Computed values

formula & space group & theory & 365 nm k value of the film & film n at 365 nm \\
\hline
TbFe2Ge2 & I4/mmm & r2SCAN, with independent particles & 1.89 & 2.65 \\